First-principles data

compound & symmetry & functional & density of states at the Fermi level [per eV per atom] \\
\hline
Ti11CrGa6 & P-31m & DFT-r2SCAN & 0.55 \\